Formula; Space group; Method; in-plane electron effective mass [m_0]; Density-of-states mass of conduction electrons [m_0]; Effective density of states for electrons at T = 300 K [per cm³]; CB1–CB2 separation [eV]; Hole effective mass mp* [m_0]; Effective hole mass in the layer plane [m_0]
PbN2I2; C2/m, #12; r2SCAN+rVV10; 0.29; 0.89; 2.1e+19; 0.72; 2.0; 1.4